First-principles data

HSE06, on r2SCAN's cells gives CoRhO₃ (No. 161) a HSE06 gap's slope with pressure of 8.5 meV per GPa and a HSE06 gap's slope with the logarithm of the volume of -2.22 eV.